First-principles data

| crystal | symmetry | method | magnetic moment per formula unit [μB] |
|---|---|---|---|
| tetragonal Sr2MnTeO6 | I4/m | r²SCAN+U | 0.00 |